Computed values

CuFe4AlS8 [No. 81] was studied in r2SCAN+DMFT at 600 K with no U on the anions and a fixed double counting, paramagnetic, from the conductivity under 0.5 eV, where its effective plasma frequency ωp from the DMFT optical spectral weight below 0.5 eV equals 3.03 eV.